First-principles data

We ran HSEsol on substitutional Ge on the Cu site in copper aluminate (space group Fddd) (1/4 substitution) (remark: doubtful: the run may have ended in a false, metastable or unconverged electronic or spin state) and found that its DOS spin polarization near EF is -99.76 % and its max. atomic spin moment ms is 0.397 μB.
When AlInZnTeSe₃ (space group P1) is calculated with hybrid DFT (HSE06), the calculated bandgap is 2.15 eV.